Simulation summary

Within r2SCAN shifted to the HSE06 gap, K3Ir2H9 (space group P6_3/mmc) is found to have a refractive index at 589 nm (across c) of 1.78 and a refractive index at 589 nm (along c) of 1.99.

Rb2MnP4O12 (space group P2_1/c) was studied in r2SCAN+U shifted to the HSE06 gap, where its refractive index at 589 nm (nearly perpendicular to the ab plane) equals 1.56, its refractive index at 589 nm (at 9° from a) equals 1.57 and its refractive index at 589 nm (along b) equals 1.58.

Within r2SCAN+rVV10 shifted to the HSE06 gap, K3ZnCl5 (space group I4/mcm) is found to have a refractive index at 589 nm (across c) of 1.65 and a refractive index at 589 nm (along c) of 1.66.

Within r2SCAN shifted to the HSE06 gap, In2S3 (diindium trisulfide) (space group C2/m) is found to have a refractive index at 589 nm (at 46° from c) of 2.87, a refractive index at 589 nm (along b) of 2.94 and a refractive index at 589 nm (at 26° from a) of 2.95. Measurements on In2S3 (γ, P-3m1) find a refractive index of 2.84 (300 K, Sb-doped).

CsRbSeS (space group P3m1) was studied in r2SCAN+rVV10 shifted to the HSE06 gap, where its refractive index at 589 nm (across c) equals 1.83 and its refractive index at 589 nm (along c) equals 2.11.

Fr2BrCl7 (space group I4/mmm) was studied in r2SCAN+rVV10 shifted to the HSE06 gap, where its refractive index at 589 nm (across c) equals 2.59 and its refractive index at 589 nm (along c) equals 2.26.

Pa3SiN6 (space group Cmc2_1) was studied in r2SCAN shifted to the HSE06 gap, where its refractive index at 589 nm (along a) equals 2.85, its refractive index at 589 nm (along b) equals 2.71 and its refractive index at 589 nm (along c) equals 2.66.

Within r2SCAN shifted to the HSE06 gap, BiMgS2Br (space group C2/m) is found to have a refractive index at 589 nm (at 36° from c) of 2.59, a refractive index at 589 nm (at 37° from a) of 2.84 and a refractive index at 589 nm (along b) of 2.89.

Within r2SCAN+rVV10 shifted to the HSE06 gap, Cs2ThCl8 (space group C2/m) is found to have a refractive index at 589 nm (along b) of 1.63, a refractive index at 589 nm (at 14° from a) of 1.66 and a refractive index at 589 nm (at 36° from c) of 1.92.

Within r2SCAN+U+rVV10 shifted to the HSE06 gap, RbMnBr3 (space group P63/mmc) is found to have a refractive index at 589 nm (across c) of 1.86 and a refractive index at 589 nm (along c) of 1.88.

Cu2MgSe2 (space group R-3m) was studied in r2SCAN shifted to the HSE06 gap, where its refractive index at 589 nm (across c) equals 3.00 and its refractive index at 589 nm (along c) equals 3.14.

Within r2SCAN+rVV10 shifted to the HSE06 gap, C13H7Cl2N2O2 (space group P-1) is found to have a refractive index at 589 nm (at 50° from a) of 1.85, a refractive index at 589 nm (at 41° from a) of 2.25 and a refractive index at 589 nm (at 41° from b) of 2.40.

SmBiO3 (space group C2/m) was studied in r2SCAN shifted to the HSE06 gap, where its refractive index at 589 nm (nearly perpendicular to the bc plane) equals 2.28, its refractive index at 589 nm (at 7° from c) equals 2.34 and its refractive index at 589 nm (along b) equals 2.35.

LiBaLuS3 (space group Cmcm) was studied in r2SCAN shifted to the HSE06 gap, where its refractive index at 589 nm (along a) equals 2.40, its refractive index at 589 nm (along b) equals 2.33 and its refractive index at 589 nm (along c) equals 2.35.

C16H12N2O4PbS (space group P-1) was studied in r2SCAN+rVV10 shifted to the HSE06 gap, where its refractive index at 589 nm (at 34° from a) equals 1.70, its refractive index at 589 nm (at 27° from c) equals 2.03 and its refractive index at 589 nm (at 49° from b) equals 2.19.

Within r2SCAN shifted to the HSE06 gap, AgHg2AlS4 (space group I-42m) is found to have a refractive index at 589 nm (across c) of 2.78 and a refractive index at 589 nm (along c) of 2.73.